{"compound": "NpBr4", "space_group": "C2/m", "method": "r2SCAN+rVV10", "mean electron effective mass [m_e]": 5.50}
{"compound": "orthorhombic KY₂AgS₄", "space_group": "Cmcm", "method": "r²SCAN", "mean electron effective mass [m_e]": 0.82}